Simulation summary

Formula & Space group & Case & Theory & Result \\
\hline
Ba$_{2}$Pd$_{2}$In$_{3}$ & C2/m & - & r²SCAN & stiffness coefficient c$_{44}$ 38.0 GPa; stiffness coefficient c$_{55}$ 20.2 GPa; stiffness coefficient c$_{66}$ 13.8 GPa; stiffness coefficient c$_{15}$ -2.4 GPa; stiffness coefficient c$_{25}$ 1.4 GPa; stiffness coefficient c$_{35}$ 11.4 GPa \\
KAuS & Cmcm & - & r²SCAN+rVV10 & hull distance 0.0 meV per atom; cohesive energy 3.45 eV atom⁻¹; crystallographic density D$_{x}$ 5.65 g/cm3; formation enthalpy with spin-orbit coupling -0.831 eV atom⁻¹ \\
BaNb$_{2}$O$_{3}$(PO$_{4}$)$_{2}$ & R$\bar{3}$m & - & r²SCAN & P–O nearest-neighbor distance 1.50 Å; Nb–O nearest-neighbor distance 1.88 Å; Ba–O nearest-neighbor distance 2.94 Å \\
K$_{2}$PbO$_{3}$ & Cmc2$_{1}$ & N-for-O substitution (next to 2 Pb), site fraction 1/18 & HSE & unit-cell parameter a 10.72 Å; unit-cell edge length b 7.029 Å; c lattice constant 6.006 Å; mean dopant–neighbour distance over the 2 closest atoms 2.242 Å; volume change per atom 0.868 % \\